r2SCAN+U shifted to the HSE06 gap gives TiVO<sub>4</sub> (C2/m) a 589 nm refractive index along an indicatrix axis inclined at 26° to a of 2.29, a n<sub>b</sub>(589 nm) of 2.31 and an index of refraction at 589 nm for light polarized 43° from the c-axis of 2.41.
r2SCAN shifted to the HSE06 gap gives Cu<sub>2</sub>ScO<sub>4</sub> (C2/c) a 589 nm refractive index along an indicatrix axis inclined at 23° to a of 3.32, an index of refraction at 589 nm for light polarized 20° from the c-axis of 3.79 and a n<sub>b</sub>(589 nm) of 4.37.
r2SCAN shifted to the HSE06 gap gives BaSrCd<sub>2</sub>O<sub>2</sub>S<sub>2</sub> (P3m1) a refractive index for 589 nm light polarised normal to the c axis of 2.23 and a c-axis refractive index at 589 nm of 2.11.
r2SCAN shifted to the HSE06 gap gives barium metatitanate (BaTiO<sub>3</sub>) (C2/c) a n<sub>b</sub>(589 nm) of 1.98, a 589 nm refractive index along an indicatrix axis inclined at 21° to a of 2.02 and an index of refraction at 589 nm for light polarized 20° from the c-axis of 2.08. As measured, BaTiO3 (tetragonal 4mm, P4mm) has a refractive index of 2.41 (single crystal, at 633 nm, in the basal plane).
r2SCAN+rVV10 shifted to the HSE06 gap gives Rb<sub>5</sub>AuPoO<sub>2</sub> (P4/mmm) a refractive index for 589 nm light polarised normal to the c axis of 1.90 and a c-axis refractive index at 589 nm of 2.06.
r2SCAN shifted to the HSE06 gap gives YMoN<sub>3</sub> (C2/c) a 589 nm refractive index along an indicatrix axis inclined at 26° to a of 2.81, a n<sub>b</sub>(589 nm) of 2.86 and an index of refraction at 589 nm for light polarized 46° from the c-axis of 2.99.
r2SCAN+rVV10 shifted to the HSE06 gap predicts that HgPuI<sub>3</sub> (P-1) has a 589 nm refractive index along an indicatrix axis inclined at 23° to a of 1.77, an index of refraction at 589 nm for light polarized 36° from the c-axis of 1.88 and a real part of the refractive index at 589 nm with the electric field 62° off the b axis of 2.15.
r2SCAN+rVV10 shifted to the HSE06 gap predicts that BaLi2GeTe3S (No. 8) has a c-axis refractive index at 589 nm of 2.67, a refractive index at 589 nm normal to the bc plane of 2.77 and a n<sub>b</sub>(589 nm) of 2.92.
r2SCAN shifted to the HSE06 gap predicts that sodium zinc trihydroxide (NaZn(OH)<sub>3</sub>) (P4<sub>2</sub>bc) has a refractive index for 589 nm light polarised normal to the c axis of 1.59 and a c-axis refractive index at 589 nm of 1.58.
r2SCAN shifted to the HSE06 gap+SOC predicts that FrK<sub>2</sub>At<sub>3</sub> (P-3m1) has a refractive index for 589 nm light polarised normal to the c axis of 1.93 and a c-axis refractive index at 589 nm of 1.94.
r2SCAN+rVV10 shifted to the HSE06 gap predicts that C<sub>30</sub>H<sub>28</sub>S<sub>2</sub> (P-1) has an index of refraction at 589 nm for light polarized 30° from the c-axis of 1.62, a 589 nm refractive index along an indicatrix axis inclined at 12° to a of 1.87 and a real part of the refractive index at 589 nm with the electric field 38° off the b axis of 2.97.
r2SCAN shifted to the HSE06 gap gives CaSbF<sub>6</sub> (R-3) a refractive index for 589 nm light polarised normal to the c axis of 1.26 and a c-axis refractive index at 589 nm of 1.25.